{"formula": "grossite (calcium dialuminate)", "xc": "r2SCANh", "conventional cell volume (48 atoms) [Å³]": 592.3, "volume per atom [Å³]": 12.34}
{"formula": "AgCuAuBr4", "sg": "I-4", "xc": "WC", "cell volume [Å³]": 366.1, "number of atoms in the cell": 14}
{"formula": "dipotassium disulfide (KS)", "sg": "P6_3/mmc", "xc": "r2SCAN+D3(BJ)", "unit cell volume [Å³]": 232.2, "number of atoms in the cell": 8}
{"formula": "ordered In0.5Ga0.25Al0.25P0.75As0.25", "sg": "Cm", "xc": "HSE06 hybrid DFT", "volume of the conventional unit cell (16 atoms) [Å³]": 377.0}
{"formula": "Zr3Sn", "sg": "Cmcm", "xc": "GGA-PBEsol", "volume of the conventional unit cell (16 atoms) [Å³]": 344.4}
{"formula": "Sb4S3SeTe2", "sg": "Pm", "xc": "PET-OMat-S+D3(BJ) (machine-learned potential)", "volume of the unit cell [Å³]": 269.5, "number of formula units Z": 1}
{"formula": "Ta2O3F3", "sg": "C2/c", "xc": "r2SCAN meta-GGA", "cell volume V (32 atoms) [Å³]": 497.0, "volume per atom [Å³]": 15.53}
{"formula": "Zn2SeTe", "sg": "R3m", "xc": "Stillinger-Weber (force field)", "unit cell volume (hexagonal axes) [Å³]": 307.7, "number of formula units Z": 3}
{"formula": "In5Ga2N3As4", "sg": "R3m", "xc": "PET-OMAD-S (machine-learned potential)", "volume of the unit cell (hexagonal axes, Z = 3) [Å³]": 879.4}
{"formula": "Sr3FeTeO7", "sg": "I4mm", "xc": "GGA-PBE", "volume of the unit cell (24 atoms) [Å³]": 349.3, "volume per atom [Å³]": 14.55}
{"formula": "RhAl2Ni", "sg": "P3m1", "xc": "PET-OMat-S (machine-learned potential)", "conventional cell volume [Å³]": 55.41, "number of formula units Z": 1}
{"formula": "Rb2ThF6", "sg": "P-62m", "xc": "SevenNet-0 (machine-learned potential)", "cell volume V (Z = 1) [Å³]": 162.9}
{"formula": "ilmenite-type magnesium metagermanate", "sg": "R-3", "xc": "SevenNet-0 (machine-learned potential)", "unit cell volume (hexagonal axes) [Å³]": 303.1, "number of formula units Z": 6}
{"formula": "SrMo2SiGeC", "sg": "P4mm", "xc": "HSE06 hybrid DFT", "volume of the unit cell [Å³]": 99.99, "number of formula units Z": 1}
{"formula": "Hg3AlSn4", "sg": "Cmmm", "xc": "GGA-PBEsol", "unit cell volume (16 atoms) [Å³]": 383.7}
{"formula": "Pb3HgS2Se2", "sg": "R3m", "xc": "r2SCAN meta-GGA", "volume of the unit cell (hexagonal axes) [Å³]": 638.1, "number of atoms in the cell": 24, "volume per atom [Å³]": 26.59}